Q: What does r2SCAN give for Zr4ON [P-3m1]?
A: The unit-cell volume (6 atoms) is 97.38 Å³.

Q: What does r²SCANh give for B2 IrAl?
A: The unit-cell volume (2 atoms) is 26.56 Å³.

Q: What does r2SCAN give for NpRh2Ge2 [I4/mmm]?
A: The unit-cell volume is 179.1 Å³, the number of formula units Z is 2 and the volume per atom is 17.91 Å³.

Q: What does r²SCAN+rVV10 give for Mn3Po2Te [Pmmn]?
A: The unit-cell volume is 360.1 Å³, the number of atoms in the cell is 12 and the volume per atom is 30.01 Å³.

Task: estimate the r²SCAN+U result for CdFe(SO4)2 [C2/m].
Answer: unit-cell volume 296.6 Å³ and number of atoms in the cell 24

Task: estimate the PBEsol+D3(BJ) result for Ba2MgH6 [Fm-3m].
Answer: unit-cell volume (36 atoms) 482.5 Å³

Task: estimate the LDA+U result for MgNdPtGe2 [I-4m2].
Answer: unit-cell volume 188.1 Å³ and number of atoms in the cell 10

Q: What does PBEsol give for HfTiMoNi [F-43m]?
A: The unit-cell volume is 244.9 Å³ and the number of atoms in the cell is 16.

Q: What does PBEsol give for SrCaZn2Cl8 [I-4]?
A: The unit-cell volume is 567.6 Å³, the number of atoms in the cell is 24 and the volume per atom is 23.65 Å³.

Q: What does rigid-ion Morse (force field) give for titanium orthosilicate (TiSiO4) [Ima2]?
A: The unit-cell volume is 539.2 Å³ and the number of atoms in the cell is 24.

Q: What does SevenNet-0 (machine-learned potential) give for 2H-gallium phosphide?
A: The unit-cell volume is 83.49 Å³ and the number of atoms in the cell is 4.

Task: estimate the r²SCAN+rVV10 result for Cs2TcBr6 [Fm-3m].
Answer: unit-cell volume (36 atoms) 1200 Å³

Task: estimate the r2SCAN result for MgPd3O4 [P-43n].
Answer: unit-cell volume 182.7 Å³ and number of formula units Z 2

Q: What does r²SCAN+U give for SrNi2(AsO4)2·2H2O [C2/m]?
A: The unit-cell volume (Z = 2) is 390.3 Å³.

Task: estimate the PBEsol result for Ga2Al2PSb2As [C2].
Answer: unit-cell volume 398.0 Å³ and number of formula units Z 2

Task: estimate the vdW-DF2 result for iron aluminate spinel.
Answer: unit-cell volume 574.6 Å³, number of atoms in the cell 56 and volume per atom 10.26 Å³

Task: estimate the r2SCAN result for Ti2SiGeO8 [Pmma].
Answer: unit-cell volume (24 atoms) 228.5 Å³

Task: estimate the r2SCAN result for PdB4 [R-3m].
Answer: unit-cell volume (hexagonal axes, Z = 3) 123.4 Å³ and volume per atom 8.223 Å³

Q: What does PET-MAD-S 1.6 (machine-learned potential) give for InAuCu [Imma]?
A: The unit-cell volume (12 atoms) is 209.4 Å³.

Q: What does r²SCAN+rVV10 give for marcasite-type ruthenium ditelluride [Pnnm]?
A: The unit-cell volume is 137.2 Å³ and the number of formula units Z is 2.

Task: estimate the r2SCAN result for Ti2SnO5 [Cmcm].
Answer: unit-cell volume (Z = 4) 544.0 Å³

Task: estimate the MACE-MPA-0 (machine-learned potential) result for TiRuAl [Cmcm].
Answer: unit-cell volume 183.0 Å³, number of formula units Z 4 and volume per atom 15.25 Å³

Task: estimate the r²SCAN+SOC result for NaPdSb [P63/mmc].
Answer: unit-cell volume 118.9 Å³ and number of formula units Z 2

Q: What does rev-vdW-DF2 give for skippenite (Bi2Se2Te) [R-3m]?
A: The unit-cell volume (hexagonal axes) is 461.5 Å³ and the number of formula units Z is 3.